Compound & Space group & Theory & Remark & Result & measured \\
\hline
1T-NbTe$_{2}$ & - & PBEsol+DMFT & - & electronic heat capacity coefficient γ 5.568 mJ/(mol K²) & NbTe2 (C2/m): Sommerfeld coefficient = 3 mJ/(mol K²) \\
trigonal Zr$_{3}$TiC$_{2}$Sb$_{2}$ & P3m1 & r2SCAN & - & energy above hull 55 meV/atom; cohesive energy 6.11 eV/atom; states at Fermi level 0.54 per eV per atom; unenhanced Sommerfeld coefficient 10.16 mJ/(mol K²); density 7.09 g/cm³; formation energy with spin-orbit coupling -0.853 eV/atom & - \\
rhombohedral IrCo$_{3}$Ru & R3m & PBEsol+DMFT & - & electronic heat capacity coefficient γ 40.450 mJ/(mol K²) & - \\
HfTaMo2 & P4/mmm & PBEsol+DMFT & - & electronic heat capacity coefficient γ 13.076 mJ/(mol K²) & - \\
orthorhombic MgCuZn$_{3}$ & Cmcm & r2SCAN & - & energy above hull 86 meV/atom; cohesive energy 2.08 eV/atom; states at Fermi level 0.30 per eV per atom; unenhanced Sommerfeld coefficient 3.50 mJ/(mol K²); density 6.14 g/cm³ & - \\
InAl3N4 & Cm & r2SCAN & - & isochoric heat capacity (50 K) 10.4 J/(mol K); isochoric heat capacity (100 K) 36.0 J/(mol K); isochoric heat capacity (200 K) 90.4 J/(mol K); isochoric heat capacity (298 K) 129.6 J/(mol K); isochoric heat capacity (600 K) 176.8 J/(mol K); isochoric heat capacity (1000 K) 190.4 J/(mol K) & - \\
tetragonal TiVFeRu & P4mm & r2SCAN & - & energy above hull 124 meV/atom; cohesive energy 5.43 eV/atom; states at Fermi level 0.68 per eV per atom; unenhanced Sommerfeld coefficient 6.40 mJ/(mol K²); density 7.95 g/cm³ & - \\
cubic ScCoPtIn & F$\bar{4}$3m & r2SCAN & - & energy above hull 66 meV/atom; cohesive energy 4.91 eV/atom; states at Fermi level 0.27 per eV per atom; unenhanced Sommerfeld coefficient 2.52 mJ/(mol K²); density 10.36 g/cm³; formation energy with spin-orbit coupling -0.694 eV/atom & - \\
ZrNb2Cd & P42/mmc & PBEsol+DMFT & - & electronic heat capacity coefficient γ 16.236 mJ/(mol K²) & - \\
monoclinic Zr$_{5}$TaC$_{6}$ & C2/m & r2SCAN & - & energy above hull 0.0 meV/atom; cohesive energy 7.82 eV/atom; states at Fermi level 0.17 per eV per atom; unenhanced Sommerfeld coefficient 4.9 mJ/(mol K²); density 7.74 g/cm³; formation energy with spin-orbit coupling -0.978 eV/atom & - \\
tetragonal TiAgAu$_{2}$ & P4/mmm & r2SCAN & - & energy above hull 68 meV/atom; cohesive energy 3.90 eV/atom; states at Fermi level 0.53 per eV per atom; unenhanced Sommerfeld coefficient 5.00 mJ/(mol K²); density 13.25 g/cm³; formation energy with spin-orbit coupling -0.315 eV/atom & - \\
a-HfO$_{2}$-Al$_{2}$O$_{3}$-SiO$_{2}$ (24.2 mol% Al$_{2}$O$_{3}$ and 13.7 mol% SiO$_{2}$, balance HfO$_{2}$) & - & r²SCAN+rVV10 & a learned potential made the glass & vibrational entropy at 300 K 2.06 k_B per atom; zero-point energy 80.1 meV/atom & - \\
cubic K$_{6}$CdF$_{8}$ & Fm$\bar{3}$m & r2SCAN & - & isochoric heat capacity (50 K) 96 J/(mol K); isochoric heat capacity (100 K) 225 J/(mol K); isochoric heat capacity (200 K) 322 J/(mol K); isochoric heat capacity (298 K) 350 J/(mol K); isochoric heat capacity (600 K) 368 J/(mol K); isochoric heat capacity (1000 K) 372 J/(mol K) & - \\
rhombohedral Ti$_{2}$FeAl$_{3}$ & R$\bar{3}$m & PBEsol+DMFT & - & electronic heat capacity coefficient γ 25.836 mJ/(mol K²) & - \\
orthorhombic Co$_{3}$RuPtNi$_{3}$ & Fmmm & PBEsol+DMFT & - & electronic heat capacity coefficient γ 111.68 mJ/(mol K²) & - \\
cubic MoCrMn$_{4}$ & F$\bar{4}$3m & r2SCAN & - & energy above hull 227 meV/atom; cohesive energy 3.44 eV/atom; states at Fermi level 0.70 per eV per atom; unenhanced Sommerfeld coefficient 9.90 mJ/(mol K²); density 7.38 g/cm³ & - \\